Simulation summary

rubidium sodium manganese fluoride (Rb₂NaMn₃F₁₂) (P-1) was studied in r2SCAN+U, where its CBM effective mass equals 19.00 m0.
barium nitride hydride (R-3m) was studied in r2SCAN meta-GGA, where its CBM effective mass equals 0.92 m0.
potassium lead manganese chloride (KPbMnCl₆) (C2/c) was studied in r2SCAN+U+rVV10, where its CBM effective mass equals 6.80 m0.
C₆H₆CaCl₂N₂O (Pc) was studied in r2SCAN+rVV10, where its CBM effective mass equals 3.00 m0.
C₁₀H₁₀N₂O₄ (P2₁/c) was studied in r2SCAN+rVV10, where its CBM effective mass equals 2.80 m0.
Within mTASK, InGeO₃ (P-31m) is found to have a CBM effective mass of 0.26 m0.
C2H6NI2 (P-1) was studied in r2SCAN+rVV10, where its CBM effective mass equals 2.10 m0.
C₆H₁₀MnN₈O (P-1) was studied in r2SCAN+rVV10, where its CBM effective mass equals 4.20 m0.
Within DFT (PBEsol), Ca2Cd2ZnTe5 (R3m) is found to have a CBM effective mass of 0.11 m0.
Within r2SCAN+U, magnesium manganese vanadium oxide (Mg₃₀MnVO₃₂) (P4/mmm) is found to have a CBM effective mass of 0.37 m0.
Within r2SCAN+D3(BJ), Cu₂BeGeTeSe₃ (P1) is found to have a CBM effective mass of 0.25 m0.
Li2AuI (Fm-3m) was studied in SCAN+rVV10, where its CBM effective mass equals 0.18 m0.
Within r2SCAN meta-GGA, Ba3Sb2(PO4)4 (C2/c) is found to have a CBM effective mass of 9.10 m0.
Within DFT-LDA, rubidium cadmium aluminum bromide (RbCdAlBr₆) (P312) is found to have a CBM effective mass of 0.36 m0.
Within r2SCAN+rVV10, Cs2GdYTe4 (P-3m1) is found to have a CBM effective mass of 0.56 m0.
Within r2SCAN+U, Mg3Fe2O5 (P-1) is found to have a CBM effective mass of 0.40 m0.
Within r2SCAN+rVV10, HgAsBr (P2₁/m) is found to have a CBM effective mass of 0.32 m0.
rubidium magnesium silver telluride (RbMgAgTe₂) (I-4m2) was studied in r2SCAN meta-GGA, where its CBM effective mass equals 0.19 m0.
TaBiSrBaO₆ (Cm) was studied in DFT (PBEsol), where its CBM effective mass equals 0.58 m0.
Within HSE06 hybrid DFT, HgPbBaO₂Cl₂ (Cm) is found to have a CBM effective mass of 0.80 m0.
RbAsClF₃ (P-1) was studied in r2SCAN meta-GGA, where its CBM effective mass equals 6.50 m0.
iron(II) fluoride (Pbcn) was studied in r2SCAN+U, where its CBM effective mass equals 0.55 m0.
ScHfNO2 (I212121) (+1% biaxial strain in the (001) plane) was studied in HSE06 hybrid DFT, where its CBM effective mass equals 0.62 m0.
Within r2SCAN+rVV10, strontium calcium magnesium chloride (SrCaMgCl₆) (P-31c) is found to have a CBM effective mass of 0.43 m0.
Within r2SCAN meta-GGA, BiInF4 (I41/amd) is found to have a CBM effective mass of 0.66 m0.
Within r2SCAN meta-GGA, ScCeO₂Se (P4mm) is found to have a CBM effective mass of 3.30 m0.
potassium cyanide (R3m) was studied in DFT (PBEsol), where its CBM effective mass equals 0.93 m0.
Within r2SCAN+rVV10, cesium silver palladium bromide (Cs₂Ag₂PdBr₆) (C2/m) is found to have a CBM effective mass of 4.70 m0.
Within r2SCAN meta-GGA, Sr4Sb2O9 (P21/c) is found to have a CBM effective mass of 0.70 m0.
yttrium scandium sulfide (YSc₃S₆) (Cm) was studied in r2SCAN+D3(BJ) (remark: doubtful), where its CBM effective mass equals 0.66 m0.
Ca₄N₂HI (R-3m) was studied in DFT-LDA, where its CBM effective mass equals 0.68 m0.
Within DFT (PBEsol), potassium rubidium silver oxide (K₂RbAg₃O₆) (P2/m) is found to have a CBM effective mass of 0.72 m0.